Calculated properties

With HSE06 with spin–orbit coupling, we obtain for holes in Cu2Al2SeS3 [C2] a maximum power factor divided by relaxation time at 300 K with a Seebeck coefficient magnitude of at least 100 μV/K of 11 ×10¹⁰ W/(m K² s).
With r2SCAN meta-GGA, we obtain for Ca4Zn3F14 [P-62m] a largest component of the Pockels tensor of 1.55 pm/V, a largest product of the cubed refractive index and the Pockels coefficient of 5.69 pm/V and a highest n³r normalized by the relative permittivity in the field direction of 0.37 pm/V.
Calculations on Ta7Mo [C2/m] with r2SCAN meta-GGA yield an Im ε_inter at ħω = 3 eV of 18 and an Im ε_inter at ħω = 5 eV of 16.
With r2SCAN+rVV10 with HSE06 band edges, we obtain for antisite Cd on the Te sublattice in cadmium telluride (CdTe) [P6422] (remark: further charges may be stable; From another starting structure this defect rearranged the whole cell, so a lower form exists, its energies are upper limits, and its levels may be wrong) a zero-phonon transition energy for hole capture by the q = 0 defect of 0.61 eV, a Franck–Condon shift for hole capture at charge 0 of 0.49 eV, a mean phonon energy Eph for capture of a hole by the 0 charge state of 8 meV, a lower bound to the Huang-Rhys S factor for hole capture at a centre in charge state 0 of 58.1 and a classical energy barrier for hole capture by multiphonon emission at charge 0 of 0.01 eV.
With Eliashberg theory (on r2SCAN's linear response, with PBEsol's spin-orbit correction), we obtain for Ta4InC2 [Cmcm] a r2SCAN electronic specific heat coefficient γ, including any spin-orbit correction of 9.45 mJ/(mol K²), an anisotropic Eliashberg Tc (r2SCAN, with any spin-orbit correction) of 1.8 K, a λep of 0.55, a superconducting Tc within the isotropic approximation to Eliashberg theory of 1.7 K, a relative spread of the superconducting gap over the Fermi surface (r2SCAN, with any SOC correction) of 37 % and a London magnetic penetration depth of the defect-free crystal (r2SCAN plus any SOC correction) of 86 nm.
With r2SCAN+rVV10, we obtain for CsPbPuI6 [P312] a VB1–VB2 splitting in the spin channel of the VBM of 0.15 eV and a magnitude of the VBM offset between spin channels of 0.75 eV.
Calculations on palladium selenate (PdSeO4) [C2/c] (lattice parameters set to PdSO4 values) with HSE06+BSE yield an E_opt (first bright exciton) of 2.979 eV.
With r2SCAN meta-GGA, we obtain for Sr2Ru3O8 [C2/m] a total magnetic moment per atom of 0.0 Bohr magnetons per atom.
Calculations on Ba2AgZn4Ga3 [P-4m2] with r2SCAN meta-GGA yield a Ba 5p electron count per atom (filled states) of 6.0, a mean energy of the filled barium 5p states measured from the Fermi level of -13.44 eV, an Ag 4d electron count per atom (filled states) of 9.9, a mean energy of the filled silver 4d states measured from the Fermi level of -5.10 eV, a Zn 3d electron count per atom (filled states) of 10 and a mean energy of the filled zinc 3d states measured from the Fermi level of -7.33 eV.
With r2SCAN meta-GGA, we obtain for GdGaO2 [Pmmn] a formation energy of -2.6 eV atom⁻¹.
With r2SCAN+U, we obtain for CaCrP2O7 [P-1] a Cr 3d electron count per atom (filled states) of 4.4, an occupied Cr 3d band center relative to the valence band maximum of -1.37 eV, a P 3p electron count per atom (filled states) of 1.0, an occupied P 3p band center relative to the valence band maximum of -7.19 eV, an O 2p electron count per atom (filled states) of 4.9 and an occupied O 2p band center relative to the valence band maximum of -5.06 eV.
With HSE06 hybrid DFT, we obtain for Pb3(B3O7)(NO3) [Pnma] (at the r2SCAN geometry) a theoretical band-gap energy of 4.5 eV.
With r2SCAN+rVV10, we obtain for Pt2CrSe6 [C2/m] a ρ × λ (worst axis) of 54.6 ×10⁻¹⁶ Ω m² and a spin polarization of the current of 23 %.
Calculations on Zr2Ti2NbN5 [R3m] with HSE06 hybrid DFT yield a density of states within about 0.4 eV of the Fermi energy of 0.328 states/eV per atom.
Calculations on rhombohedral cuprous ferrite (600 K) with r2SCAN+U yield a 50% quantile of the κL-weighted phonon frequency distribution of 73 1/cm and a 90% quantile of the κL-weighted phonon frequency distribution of 221 1/cm.
With HSE06 hybrid DFT, we obtain for the (0001) surface of NiMn(SeO4)2 [P-3m1] (ending in O over half a plane of Mn and Se, from the bulk band edges) an E_vac − E_CBM of 3.5 eV.